Computed values

1. melt-quenched amorphous (In<sub>2</sub>O<sub>3</sub>)<sub>0.628</sub>(Ga<sub>2</sub>O<sub>3</sub>)<sub>0.142</sub>(ZnO)<sub>0.23</sub>: r2SCAN+rVV10 (remark: a learned potential made the glass) density ρ 6.65 g/cm^3
2. tetragonal Ni3 Rh1 Sb4 Sr2 in No. 115: r²SCAN density ρ 7.44 g/cm^3
3. tetragonal Al1 La1 Pd4 in No. 123: r²SCAN density ρ 9.54 g/cm^3, energy above the convex hull of competing phases 4 meV atom⁻¹, E<sub>coh</sub> per atom 4.87 eV atom⁻¹, density of states at the Fermi level 0.20 per eV per atom
4. orthorhombic K2 Nb1 O6 Ta1 in No. 44: r²SCAN density ρ 5.791 g/cm^3, average nearest-neighbor distance 2.095 angstrom, a-axis lattice constant 5.676 angstrom, b 7.959 angstrom, unit-cell parameter c 5.688 angstrom, average distance from Nb to its 6 nearest neighbors 2.007 angstrom
5. CuFeRh2O5 in P-6m2: r2SCAN+U+rVV10 density ρ 6.66 g/cm^3, energy above the convex hull of competing phases 44 meV atom⁻¹
6. cubic B6 Co10 Mn13 in No. 225: r²SCAN density ρ 7.38 g/cm^3, energy above the convex hull of competing phases 197 meV atom⁻¹, E<sub>coh</sub> per atom 4.48 eV atom⁻¹, density of states at the Fermi level 0.59 per eV per atom
7. a-W<sub>67</sub>B<sub>33</sub>: r²SCAN (remark: a learned potential made the glass) density ρ 16.4 g/cm^3
8. cubic Cd1 F48 P16 Pd3 in No. 216: r2SCAN+rVV10 density ρ 2.80 g/cm^3, density of states at the Fermi level 0.22 per eV per atom
9. tetragonal Bi1 Gd2 O2 in No. 139: r²SCAN density ρ 8.85 g/cm^3
10. V2Al in I4/mmm: r²SCAN density ρ 5.05 g/cm^3, E<sub>coh</sub> per atom 4.54 eV atom⁻¹, density of states at the Fermi level 0.84 per eV per atom
11. triclinic As1 Sb1 Se4 in No. 1: r2SCAN+rVV10 density ρ 5.43 g/cm^3, energy above the convex hull of competing phases 34 meV atom⁻¹, E<sub>coh</sub> per atom 2.92 eV atom⁻¹
12. monoclinic Ag3 S2 Sb1 Te2 in No. 5: r2SCAN+rVV10 density ρ 5.99 g/cm^3, energy above the convex hull of competing phases 87 meV atom⁻¹, E<sub>coh</sub> per atom 2.99 eV atom⁻¹
13. triclinic Ag1 Al2 In2 Li3 S10 Zn2 in No. 1: r2SCAN+rVV10 density ρ 3.44 g/cm^3, energy above the convex hull of competing phases 35 meV atom⁻¹, E<sub>coh</sub> per atom 3.83 eV atom⁻¹
14. tetragonal Li8 P4 Ti1 in No. 105: r²SCAN density ρ 1.84 g/cm^3, energy above the convex hull of competing phases -28 meV atom⁻¹, E<sub>coh</sub> per atom 3.26 eV atom⁻¹
15. monoclinic F4 N1 Nd1 O1 in No. 11: r2SCAN+rVV10 density ρ 4.47 g/cm^3, energy above the convex hull of competing phases 31 meV atom⁻¹
16. monoclinic Ge1 Ir2 Sb1 in No. 11: r²SCAN density ρ 13.85 g/cm^3, energy above the convex hull of competing phases 41 meV atom⁻¹, E<sub>coh</sub> per atom 5.46 eV atom⁻¹, density of states at the Fermi level 0.19 per eV per atom